DFT results

We ran PBEsol on Mg6SeS2Te3 (P31m) (+0.5% biaxial strain in the (0001) plane) and found that its volume per atom is 28.3 A^3/atom.
We ran TASK on triclinic ordered Hf0.75Ti0.25O2 (P-1) and found that its calculated E_gap is 3.74 eV.